Computed values

According to r2SCAN, W3Mo on amorphous SiO2 (remark: a learned potential made the glass) has a Φ$_m$,eff of 4.128 eV and a work function Φ of the detached electrode of 4.102 eV.

According to r2SCAN, a film of SrV on HfO$_2$ (remark: a learned potential made the glass; this method failed a lab check: effective work function on HfO₂) has a Φ$_m$,eff of 3.310 eV.

At the r2SCAN level, a film of crystalline Lu on Al$_2$O$_3$, with 2 interfacial O atoms per nm² (remark: a learned potential made the glass; this method failed its lab check) shows a Φ$_m$,eff of 3.209 eV.

At the r2SCAN level, a film of IrPt on ZrO$_2$ (remark: a learned potential made the glass; this method failed a lab check: effective work function on HfO₂) shows a Φ$_m$,eff of 5.04 eV.

According to r2SCAN, a film of crystalline AlMo on ZrO$_2$ (remark: a learned potential made the glass; this method failed its lab check) has a Φ$_m$,eff of 3.748 eV.

At the r2SCAN level, a film of Ti$_3$Nb on HfO$_2$ (remark: a learned potential made the glass; this method failed a lab check: effective work function on HfO₂) shows a Φ$_m$,eff of 3.617 eV.

At the r2SCAN level, a film of Ni$_3$Re on SiO$_2$ (remark: a learned potential made the glass) shows a Φ$_m$,eff of 4.394 eV, a work function Φ of the detached electrode of 4.503 eV and a work of separation W$_{sep}$ without relaxation of 0.769 J m-2.

At the r2SCAN level, a film of Al$_3$In on ZrO$_2$ (remark: a learned potential made the glass; this method failed a lab check: effective work function on HfO₂) shows a Φ$_m$,eff of 3.61 eV.

According to r2SCAN, a film of TcZr on HfO$_2$ (remark: a learned potential made the glass; this method failed a lab check: effective work function on HfO₂) has a Φ$_m$,eff of 3.606 eV.